Calculated properties

r²SCAN+SOC gives triclinic C₂₆H₃₂N₂ (P1̄) a valence-band spin-splitting energy of 0.00 meV, a k-linear spin-splitting coefficient of the valence band of 0.00 eV Å, a spin splitting ΔCB of 0.00 meV and a SOC-induced spin-splitting parameter α (conduction band) of 0.00 eV Å.
r²SCAN+SOC gives orthorhombic BaSr₂CaCl₈ (Pmmm) a valence-band spin-splitting energy of 0.00 meV, a k-linear spin-splitting coefficient of the valence band of 0.00 eV Å, a spin splitting ΔCB of 0.00 meV and a SOC-induced spin-splitting parameter α (conduction band) of 0.00 eV Å.
r²SCAN+SOC predicts that monoclinic BaAgAsSe₃ (C2/m) has a valence-band spin-splitting energy of 0.00 meV, a k-linear spin-splitting coefficient of the valence band of 0.00 eV Å, a spin splitting ΔCB of 0.00 meV and a SOC-induced spin-splitting parameter α (conduction band) of 0.00 eV Å.
r²SCAN+SOC predicts that hexagonal CaSe (P6₃/mmc) has a valence-band spin-splitting energy of 0.00 meV, a k-linear spin-splitting coefficient of the valence band of 0.00 eV Å, a spin splitting ΔCB of 0.00 meV and a SOC-induced spin-splitting parameter α (conduction band) of 0.00 eV Å.
r²SCAN+SOC predicts that trigonal In₄Sb₂S₉ (P3̄c1) has a valence-band spin-splitting energy of 0.00 meV, a k-linear spin-splitting coefficient of the valence band of 0.00 eV Å, a spin splitting ΔCB of 0.00 meV and a SOC-induced spin-splitting parameter α (conduction band) of 0.00 eV Å.
r²SCAN+SOC predicts that orthorhombic ordered Ga₀.₂₅Al₀.₇₅N (Pmn2₁) has a valence-band spin-splitting energy of 0.00 meV and a spin splitting ΔCB of 0.00 meV.
r²SCAN+SOC gives triclinic C₁₀H₁₆ClN₂S₄Sb (P1̄) a valence-band spin-splitting energy of 0.00 meV, a k-linear spin-splitting coefficient of the valence band of 0.00 eV Å, a spin splitting ΔCB of 0.00 meV and a SOC-induced spin-splitting parameter α (conduction band) of 0.00 eV Å.
r²SCAN+SOC predicts that C2H6BiN9OS (P-1) has a valence-band spin-splitting energy of 0.00 meV, a k-linear spin-splitting coefficient of the valence band of 0.00 eV Å, a spin splitting ΔCB of 0.00 meV and a SOC-induced spin-splitting parameter α (conduction band) of 0.00 eV Å.
r²SCAN+SOC predicts that rhombohedral KNa₂ScBr₆ (R3) has a valence-band spin-splitting energy of 0.00 meV and a spin splitting ΔCB of 3 meV.
r²SCAN+SOC predicts that monoclinic NaGaSeS (Cc) has a valence-band spin-splitting energy of 8 meV, a k-linear spin-splitting coefficient of the valence band of 0.15 eV Å, a spin splitting ΔCB of 0.00 meV and a SOC-induced spin-splitting parameter α (conduction band) of 0.09 eV Å.
r²SCAN+SOC predicts that orthorhombic Bi₂O₂(TeO₃) (Aem2) has a valence-band spin-splitting energy of 0.00 meV, a spin splitting ΔCB of 18 meV and a SOC-induced spin-splitting parameter α (conduction band) of 0.24 eV Å.
r²SCAN+SOC gives monoclinic SiC₃H₉Cl (P2₁/m) a valence-band spin-splitting energy of 0.00 meV, a k-linear spin-splitting coefficient of the valence band of 0.00 eV Å, a spin splitting ΔCB of 0.00 meV and a SOC-induced spin-splitting parameter α (conduction band) of 0.00 eV Å.
r²SCAN+SOC predicts that orthorhombic RbKAuAs (Ama2) has a valence-band spin-splitting energy of 5 meV, a k-linear spin-splitting coefficient of the valence band of 0.07 eV Å, a spin splitting ΔCB of 15 meV and a SOC-induced spin-splitting parameter α (conduction band) of 0.22 eV Å.
r²SCAN+SOC predicts that monoclinic Tl₂Ca₃Br₈ (C2/m) has a valence-band spin-splitting energy of 0.00 meV, a k-linear spin-splitting coefficient of the valence band of 0.00 eV Å, a spin splitting ΔCB of 0.00 meV and a SOC-induced spin-splitting parameter α (conduction band) of 0.00 eV Å.
r²SCAN+SOC predicts that CoAsO4 (I41md) has a valence-band spin-splitting energy of 0.00 meV and a spin splitting ΔCB of 0.00 meV.
r²SCAN+SOC gives monoclinic C₄H₁₄Cl₂N₂Pd (P2₁/c) a valence-band spin-splitting energy of 0.00 meV, a k-linear spin-splitting coefficient of the valence band of 0.00 eV Å, a spin splitting ΔCB of 0.00 meV and a SOC-induced spin-splitting parameter α (conduction band) of 0.00 eV Å.